Zr-Ga compound Zr2Ga3 (space group #43) by anisotropic Eliashberg theory in r2SCAN => anisotropic Eliashberg T_c (r2SCAN, with any spin-orbit correction) 0.2 K
Ti-Nb-Zn compound Ti2Nb2Zn (space group #139), spin-orbit: if heavy by anisotropic Eliashberg theory in r2SCAN => anisotropic Eliashberg T_c (r2SCAN, with any spin-orbit correction) 6.8 K